Formula  Symmetry  Functional  R(450 nm) [%]  R(550 nm) [%]  R(633 nm) [%]  R(650 nm) [%]
Sc<sub>4</sub>IrAg<sub>3</sub>  P4/mmm, No. 123  DFT (r2SCAN)  34  35  47  50
CsCl-type YSb  Pm-3m  r²SCAN+rVV10  43  39  34  32
EuMnNH<sub>2</sub>  P4/mmm, No. 123  DFT (r2SCAN)  36  40  36  36
Nb6PtAu  Pm-3  DFT (r2SCAN)  65  64  64  65
Ti<sub>4</sub>Mo<sub>3</sub>Ni  Pmmm, No. 47  DFT (r2SCAN)  54  56  60  61
α-VIr  -  DFT (r2SCAN)  62  61  62  62
MgRh<sub>2</sub>IrB  P4/mmm, No. 123  DFT (r2SCAN)  56  60  57  56
Sc<sub>3</sub>ZrSn<sub>2</sub>N<sub>2</sub>  P3m1, No. 156  DFT (r2SCAN)  50  53  50  49